Calculations on IrGe (space group Pnma) with r2SCAN, harmonic yield a square root of the one-axis MSD of germanium atoms at 298 K calculated with the r²SCAN functional of 0.0758 Å.